Formula	Symmetry	Functional	Result
Al2NP	P3m1, No. 156	LDA	cell volume 176.3 Å³; number of formula units Z 3
Zn5CdSe4TeS	P3, No. 143	Stillinger-Weber (force field)	unit cell volume (12 atoms) 288.0 Å³; volume per atom 24.00 Å³
BeHgGe2As4	I-42m	PET-MAD-S 1.6 (machine-learned potential)	unit cell volume 359.8 Å³; number of atoms in the cell 16
BiInS2	Cm, No. 8	rVV10	unit-cell volume (Z = 2) 222.1 Å³
antifluorite Mg2Si	-	LDA	volume of the conventional unit cell (12 atoms) 249.8 Å³
Al2Si8C9O	P21, No. 4	r2SCAN+rVV10	conventional cell volume (40 atoms) 419.2 Å³
BiAlO3	R-3c	MACE-MPA-0+D3(BJ) (machine-learned potential)	unit-cell volume (hexagonal axes) 328.0 Å³; number of formula units Z 6; volume per atom 10.93 Å³
InV4C2As	P-6m2, No. 187	PBEsol	unit-cell volume (Z = 1) 97.96 Å³